When chalcopyrite magnesium silicon arsenide is calculated with r2SCAN + spin-orbit coupling, the spin-orbit split-off energy is 0.28 eV, the valence-band spin splitting is 4 meV, the valence-band spin-splitting constant is 0.18 eV Å and the CB spin splitting is 0.00 meV. We ran r2SCAN + spin-orbit coupling on monoclinic Cs2Cd2Te2S (C2/m) and found that its spin-orbit split-off energy is 0.51 eV, its valence-band spin splitting is 0.00 meV, its valence-band spin-splitting constant is 0.00 eV Å, its CB spin splitting is 0.00 meV and its conduction band spin splitting parameter α_c is 0.00 eV Å. When LiCa2AcSe4 (P2/m) is calculated with r2SCAN + spin-orbit coupling, the spin-orbit split-off energy is 0.38 eV, the valence-band spin splitting is 0.00 meV, the valence-band spin-splitting constant is 0.00 eV Å, the CB spin splitting is 0.00 meV and the conduction band spin splitting parameter α_c is 0.00 eV Å. When cubic zinc orthotitanate (Fd-3m) is calculated with r2SCAN + spin-orbit coupling, the spin-orbit split-off energy is 0.007 eV, the valence-band spin splitting is 0.00 meV, the valence-band spin-splitting constant is 0.00 eV Å, the CB spin splitting is 0.00 meV and the conduction band spin splitting parameter α_c is 0.00 eV Å. We ran r2SCAN + spin-orbit coupling on cubic magnesium sulfide (Pm-3n) and found that its spin-orbit split-off energy is 0.019 eV, its valence-band spin splitting is 0.00 meV, its valence-band spin-splitting constant is 0.00 eV Å, its CB spin splitting is 0.00 meV and its conduction band spin splitting parameter α_c is 0.00 eV Å. When antifluorite Na2Se (Fm-3m) is calculated with r2SCAN + spin-orbit coupling, the spin-orbit split-off energy is 0.34 eV, the valence-band spin splitting is 0.00 meV, the valence-band spin-splitting constant is 0.00 eV Å, the CB spin splitting is 0.00 meV and the conduction band spin splitting parameter α_c is 0.00 eV Å. When cubic NaRa4Sb3O12 (Im-3m) is calculated with r2SCAN + spin-orbit coupling, the spin-orbit split-off energy is 0.020 eV, the valence-band spin splitting is 0.00 meV, the valence-band spin-splitting constant is 0.00 eV Å, the CB spin splitting is 0.00 meV and the conduction band spin splitting parameter α_c is 0.00 eV Å.